Computed values

crystal  space group  functional  result
Ga5Rh3Ca2  Ibam, #72  DFT-r2SCAN  optical absorption per unit volume of a small spherical particle in water between 400 and 700 nm 20 μm²/μm³; optical absorption per unit volume of a small spherical particle in water between 700 and 1350 nm 6.1 μm²/μm³
NbFrSe3  P63mc, #186  r2SCAN+rVV10  theoretical minimum direct energy gap 0.32 eV; theoretical band-gap energy (incl. SOC) 0.22 eV; theoretical Eg^dir (with SOC) 0.36 eV
V2Mg2CuO8  P21/c, #14  r2SCAN + spin-orbit coupling  orbital magnetic moment of copper with spins along the b axis 0.023 Bohr magnetons; Cu orbital moment for magnetization along [4 0 −3] 0.032 Bohr magnetons
LaTiVO6  P3  DFT-HSE06  theoretical minimum direct energy gap 4.16 eV; theoretical band-gap energy (incl. SOC) 4.11 eV